crystal	space group	system	method	result
La6RuRh2Ir intermetallic	No. 146	193Ir Mössbauer resonance	r2SCAN	isomer shift at Ir nuclei with respect to a metallic Ir absorber 3.29 mm/s
Sr4Ca3Ir2	C2/m	193Ir Mössbauer spectrum	r2SCAN	isomer shift at Ir nuclei with respect to a metallic Ir absorber 2.01 mm/s
Ir2PtZn6 intermetallic	No. 191	193Ir Mössbauer resonance	r2SCAN	isomer shift at Ir nuclei with respect to a metallic Ir absorber -0.89 mm/s
V6IrGa intermetallic	No. 200	193Ir Mössbauer resonance	r2SCAN	isomer shift at Ir nuclei with respect to a metallic Ir absorber 2.48 mm/s; electric quadrupole splitting at the iridium nucleus 0.00 mm/s
Y3Ir2PtIn3 intermetallic	No. 189	193Ir Mössbauer resonance	r2SCAN	isomer shift at Ir nuclei with respect to a metallic Ir absorber 1.21 mm/s
VCoIrAl intermetallic	No. 216	193Ir Mössbauer resonance	r2SCAN	isomer shift at Ir nuclei with respect to a metallic Ir absorber 1.29 mm/s; electric quadrupole splitting at the iridium nucleus 0.00 mm/s
potassium sodium iridium fluoride (KNaIrF6)	No. 149	193Ir Mössbauer resonance	r2SCAN	isomer shift at Ir nuclei with respect to a metallic Ir absorber -1.65 mm/s
Mn2RuIr intermetallic	No. 123	193Ir Mössbauer resonance	r2SCAN	isomer shift at Ir nuclei with respect to a metallic Ir absorber 1.21 mm/s
Co4Ni7Ir intermetallic	No. 2	193Ir Mössbauer resonance	r2SCAN	isomer shift at Ir nuclei with respect to a metallic Ir absorber 1.16 mm/s
Ir2CrGa intermetallic	No. 139	193Ir Mössbauer resonance	r2SCAN	isomer shift at Ir nuclei with respect to a metallic Ir absorber -0.06 mm/s
CrRu6Ir2 intermetallic	No. 12	193Ir Mössbauer resonance	r2SCAN	isomer shift at Ir nuclei with respect to a metallic Ir absorber 1.03 mm/s
ZrIr2Zn intermetallic	No. 123	193Ir Mössbauer resonance	r2SCAN	isomer shift at Ir nuclei with respect to a metallic Ir absorber 0.19 mm/s
strontium titanium iridium oxide (Sr6TiIr2O12)	No. 12	193Ir Mössbauer resonance	r2SCAN	isomer shift at Ir nuclei with respect to a metallic Ir absorber -1.00 mm/s